With BSE on r2SCAN, we obtain for KCrO<sub>3</sub>F (P1) (element: O, site: O2) a Bethe-Salpeter exciton binding energy E<sub>b</sub> of the first O 1s absorption peak of 4.8 eV and a linear dichroism at the O 1s absorption edge of 6.71 Mb.